DFT results

| Crystal | Space group | System | Theory | Result | experiment |
|---|---|---|---|---|---|
| ErMg3 | Pm-3m | - | PBEsol, at 300 K with vibrations | atomic volume at room temperature with phonon contributions (PBEsol) 24.73 Å³ per atom | - |
| orthorhombic Ta4Os2B3 | #63 | - | DFT-PBE | formation energy -0.6 eV/atom | - |
| antifluorite dipotassium selenide | - | - | PBEsol+SOC | electron effective mass m* 0.32 m_e | - |
| orthorhombic LiBr·H2O | #51 | - | r²SCAN+rVV10 | total (electronic + ionic) dielectric constant 9 | - |
| monoclinic ZrSn2S6 | #12 | two-dimensional crystal, 2 ML | r²SCAN+D3(BJ) | cleaving energy 0.3 J/m² | - |
| orthorhombic Fe2Rh2O5F3 | #38 | - | r²SCAN+U | density 5.77 g cm⁻³; density of states at the Fermi level 0.309 per eV per atom | - |
| Na2CdPb | F-43m | Ga substituting for Cd, 1 in 8 | SevenNet-l3i5 (machine-learned potential) | substitutional energy 0.2 eV | - |
| monoclinic caesium dibromochloride (CsBr2Cl) | #10 | - | DFT-HSE06 | theoretical bandgap 3.1 eV | - |
| orthorhombic CrOF | #59 | - | r²SCAN+rVV10 | theoretical bandgap 2.0 eV | - |
| cubic ThUBe26 | #209 | - | DFT-r2SCAN | formation energy -0.1 eV/atom | - |
| cubic HfPd2Ga | #225 | - | DFT (LDA) | volume per atom 15 Å³ per atom | - |
| B1 lanthanum monophosphide | - | - | DFT-r2SCAN | aggregate compressional wave velocity VP 5.267 km/s; transverse acoustic velocity vT in polycrystalline form 3.076 km/s; Debye temperature from elastic constants 334.6 K | - |
| MgZnO2 | P-4m2 | +1.6% biaxial strain in the (100) plane, other dimensions held | DFT-PBE | theoretical bandgap 1.8 eV | Mg0.5Zn0.5O (alloy): band gap 4.5 eV (film) |
| triclinic Hf3Ta2O11 | #2 | - | DFT-r2SCAN | density 9.58 g cm⁻³; crystal binding energy relative to isolated atoms 7.45 eV/atom | - |
| SrCu2ZnO4 | P4/mmm | - | DFT-r2SCAN | volume per atom 13 Å³ per atom | - |
| tetragonal Ti2O2F | #139 | - | DFT-r2SCAN | density 4.70 g cm⁻³; energy above the convex hull of competing phases 72 meV atom⁻¹; density of states at the Fermi level 0.48 per eV per atom | - |